DFT results

BaSrPt [R3m]
functional: r²SCAN+rVV10
barrier to sliding: 1.54 meV/Å²
barrier to sliding, at the harder gap if there are two: 1.54 meV/Å²

BaSrMg2Si2 [P4mm], -1.2% uniaxial strain along [100]
functional: DFT-LDA
volume: 25.5 Å³ per atom

La2MnGaO6 [P2_1/c, #14]
functional: r²SCAN+U
net magnetic moment: 0.40 μB per atom

K2B2Se7 [C2/c, #15], at T = 600 K
functional: r²SCAN+rVV10
frequency below which heat is carried (50%): 24 cm-1
frequency below which heat is carried (90%): 93 cm-1

PbNb2O6 [C2/m]
functional: r²SCAN
lowest optical phonon at the zone centre (negative if imaginary): 51.16 cm⁻¹

Bi substituting for Si at the type-B CoSi2(111)/Si(111) interface, 1.95×10¹⁴ cm⁻²
functional: r²SCAN
remark: the contact is strongly strained; an idealized interface; this method failed its lab check
energy relative to the main interface site (in place of Si, in the interior of Si): 0.94 eV
energy relative to the main interface site (in place of Si, in the sixth atomic layer of Si): 0.86 eV
energy relative to the main interface site (in place of Si, in the third atomic layer of Si): 0.71 eV
energy relative to the main interface site (in place of Si, in the second atomic layer of Si): 0.00 eV
energy relative to the main interface site (in place of Si, in the first atomic layer of Si): 0.32 eV
energy relative to the main interface site (in place of Si, in the interior of CoSi2): 2.13 eV

YCuW2O8 [P2/c, #13]
functional: r²SCAN
rms displacement along one axis at 298 K (Y): 0.092 Å
rms displacement along one axis at 298 K (Cu): 0.127 Å
rms displacement along one axis at 298 K (W): 0.077 Å
rms displacement along one axis at 298 K (O): 0.100 Å

Rb2S2 [P-62m], Br on S's site, site 4h at 1/3 2/3 0.18
functional: r²SCAN+rVV10 with HSE06 band edges
unpaired electrons (charge +1): 0.00
unpaired electrons (charge 0): 1
unpaired electrons (charge -1): 0.00

ZrNi2In [Fm-3m, #225], in the TiNi2In lattice
functional: PET-OMat-S (machine-learned potential)
lowest optical phonon at the zone centre (negative if imaginary): 134.8 cm⁻¹

Ta3Nb3Pt2 [R32, #155], (10-10)-oriented surface, d_slab = 8.4 Å
functional: r²SCAN
surface energy: 2.68 J/m²

SnGe3 [P-4m2, #115]
functional: r²SCAN+rVV10
volume: 25.5 Å³ per atom

rhombohedral PtTe(0001)/cubic Mo3Ge(111) junction
functional: r²SCAN+rVV10
work of separation: 2.55 J/m²
shortest distance across: 2.72 Å
contact potential: 0.79 eV